First-principles data

crystal, space group, theory, result
LiSr4Tl3, R-3m, DFT (r2SCAN), energy above hull 2 meV/atom; cohesive energy 2.29 eV/atom; states at Fermi level 0.49 per eV per atom; unenhanced Sommerfeld coefficient 9.28 mJ/(mol K²); density 5.90 g/cm³; formation energy with spin-orbit coupling -0.458 eV/atom
AlSnSe2, I4/mcm, r²SCAN+rVV10, energy above hull 75 meV/atom; cohesive energy 3.83 eV/atom; states at Fermi level 0.29 per eV per atom; unenhanced Sommerfeld coefficient 2.72 mJ/(mol K²); density 4.84 g/cm³; formation energy with spin-orbit coupling -0.669 eV/atom
HoNiGa2, Cmcm, DFT (r2SCAN), energy above hull 0.0 meV/atom; states at Fermi level 0.36 per eV per atom; unenhanced Sommerfeld coefficient 3.44 mJ/(mol K²); density 8.99 g/cm³
Y2ZrZn3, P-3m1, DFT (r2SCAN), energy above hull 49 meV/atom; cohesive energy 3.37 eV/atom; states at Fermi level 0.53 per eV per atom; unenhanced Sommerfeld coefficient 7.56 mJ/(mol K²); density 6.09 g/cm³
EuNp4N5, R-3m, DFT (r2SCAN), energy above hull 9 meV/atom; cohesive energy 5.88 eV/atom; states at Fermi level 0.65 per eV per atom; unenhanced Sommerfeld coefficient 15.4 mJ/(mol K²); density 12.58 g/cm³; formation energy with spin-orbit coupling -1.537 eV/atom
Zr2Mn3Ge, P63/mmc, DFT (r2SCAN), energy above hull 63 meV/atom; cohesive energy 4.54 eV/atom; states at Fermi level 0.55 per eV per atom; unenhanced Sommerfeld coefficient 7.86 mJ/(mol K²); density 6.92 g/cm³
BaRh2SnAs, I4mm, DFT (r2SCAN), energy above hull 0.0 meV/atom; cohesive energy 4.62 eV/atom; states at Fermi level 0.43 per eV per atom; unenhanced Sommerfeld coefficient 5.15 mJ/(mol K²); density 7.61 g/cm³; formation energy with spin-orbit coupling -0.810 eV/atom
Pd5SbTe, P4/mmm, DFT (r2SCAN), energy above hull 66 meV/atom; cohesive energy 3.94 eV/atom; states at Fermi level 0.57 per eV per atom; unenhanced Sommerfeld coefficient 9.38 mJ/(mol K²); density 10.38 g/cm³; formation energy with spin-orbit coupling -0.315 eV/atom